{"formula": "Sr2BN2Cl", "sg": "Pnma, orthorhombic", "case": "n-type conduction", "xc": "r2SCAN+SOC", "thermoelectric power at 600 K and a carrier density of 1e+18 cm⁻³ [uV/K]": -475, "thermoelectric power at 600 K and a carrier density of 1e+19 cm⁻³ [uV/K]": -280, "thermoelectric power at 600 K and a carrier density of 1e+20 cm⁻³ [uV/K]": -112}
{"formula": "BaAgSeF", "sg": "P4/nmm", "case": "electrons", "xc": "r2SCAN+SOC", "(S²σ/τ)_max at T = 300 K [×10¹⁰ W/(m K² s)]": 2.3, "(S²σ/τ)_max at T = 600 K [×10¹⁰ W/(m K² s)]": 6.1, "(S²σ/τ)_max at T = 900 K [×10¹⁰ W/(m K² s)]": 10}
{"formula": "D019 MoCo3", "xc": "r2SCAN", "computed band gap [eV]": 0.0}
{"formula": "C18H20N2O6S2", "sg": "C2, monoclinic", "xc": "r2SCAN+rVV10 shifted to the HSE06 gap", "n (E ∥ a, λ = 589 nm)": 1.67, "refractive index nb at 589 nm": 1.70, "refractive index along c* at a wavelength of 589 nm": 1.84}
{"formula": "Ag4SrSb2", "sg": "R-3m, rhombohedral", "xc": "MS-B86bl", "electronic DOS in a window of about ±0.2 eV centered on the Fermi energy [states/eV per atom]": 0.151}
{"formula": "Na2LiGaI4", "sg": "P2/m, monoclinic", "xc": "r2SCAN+rVV10", "E_f [eV per atom]": -1.1}
{"formula": "Nb2Co2InSb", "sg": "I-42d, tetragonal", "xc": "r2SCAN", "K/μ": 2.02, "longitudinal acoustic velocity [km/s]": 5.67, "transverse speed of sound [km/s]": 3.10, "vm [km/s]": 3.46, "Debye temperature [K]": 397, "minimum lattice thermal conductivity [W m-1 K-1]": 0.99}
{"formula": "Li6AlSb3", "sg": "P21/m", "xc": "r2SCAN", "E above hull [meV/atom]": 75, "cohesive energy Ec [eV per atom]": 2.65, "crystallographic density Dx [g/cm3]": 3.34, "formation energy with SOC [eV per atom]": -0.583}
{"formula": "Ba2Pb4HfO8", "sg": "I4/mmm, tetragonal", "case": "at 6 GPa", "xc": "HSE06", "lattice parameter along the a axis [Å]": 7.213, "unit-cell edge length c [Å]": 10.24, "crystallographic density Dx [g/cm3]": 8.786, "average distance from each atom to its closest neighbor [Å]": 2.341, "d_min(O–first shell) [Å]": 2.087, "longest O bond length in the first coordination shell [Å]": 2.561}
{"formula": "Li2CuSb", "sg": "F-43m, cubic", "case": "temperature: 600, bands: hse06, carriers: holes, doping: 19", "xc": "AMSET without the carriers' screening of phonons (r2SCAN's bands fitted to HSE06's, with spin-orbit coupling)", "p-type carrier mobility at 600 K computed with AMSET [cm²/Vs]": 175, "AMSET hole mobility along the second-best axis at 600 K [cm²/Vs]": 175, "Fröhlich scattering fraction for holes in the impurity-free crystal at 600 K [%]": 94, "polar optical phonon scattering rate of holes in the pure crystal at 600 K [per ps]": 40.2, "hole drift mobility μ computed using AMSET at a carrier density of 10¹⁹ cm⁻³ and 600 K [cm²/Vs]": 138, "hole conductivity σp from AMSET (10¹⁹ holes/cm³, 600 K) [S/cm]": 222}
{"formula": "Na4Pu3HfS8", "sg": "R-3m", "xc": "r2SCAN", "computed band gap with SOC [eV]": 0.00}
{"formula": "GdNiP (10-10)", "sg": "P63/mmc, hexagonal", "case": "top layer 0.5 Gd (out of 2 Gd), then Ni (out of NiP), P (out of NiP), 1.5 Gd (out of 2 Gd) and NiP", "xc": "r2SCAN", "shift of the outer Gd atoms toward the vacuum, relative to the slab midplane [Å]": -0.32}